At the r²SCAN level, Ti2Mo2C3 [C2/m, #12] shows a volume of the conventional unit cell (14 atoms) of 159.2 Å³ and a volume per atom of 11.37 Å³.

According to r²SCAN, In5BNAs5 [Cm, #8] has a cell volume (24 atoms) of 565.8 Å³.

At the r²SCAN level, Cu3WAsSe3 [R3m, #160] shows a unit cell volume (hexagonal axes, 24 atoms) of 526.8 Å³.

At the vdW-DF2 level, RbCoF3 (rubidium cobalt fluoride) [Pm-3m, #221] shows a conventional cell volume of 75.30 Å³ and a number of formula units Z of 1.